r2SCAN run on NiCr11S16 [C2/m] finished: Ni 3d electron count per atom (filled states) = 8.5, DOS-weighted average of E − E_F over occupied Ni 3d states = -3.00 eV, Cr 3d electron count per atom (filled states) = 4.8, DOS-weighted average of E − E_F over occupied Cr 3d states = -3.04 eV, S 3p electron count per atom (filled states) = 4.7, DOS-weighted average of E − E_F over occupied S 3p states = -4.30 eV
r2SCAN run on tetragonal Ta₂AcRb₂O₇ [#139] finished: EFG tensor eigenvalue V_zz for Rb = 2.47 ×10²¹ V/m², η_Q(Rb) = 0.00, absolute value of eQV_zz/h at the rubidium nucleus = 7.99 MHz, maximum rubidium nuclear quadrupole resonance (NQR) frequency = 3.99 MHz, EFG tensor eigenvalue V_zz for Ac = -1.02 ×10²¹ V/m², η_Q(Ac) = 0.00